ferroelectric perovskite TiCdO3 [Pna21, no. 33] / DFT (r2SCAN) / volume of the unit cell: 220.8 Å³ / number of formula units Z: 4
Zn2MnLa [P4/mmm, no. 123] / DFT-PBEsol / volume of the unit cell (4 atoms): 73.27 Å³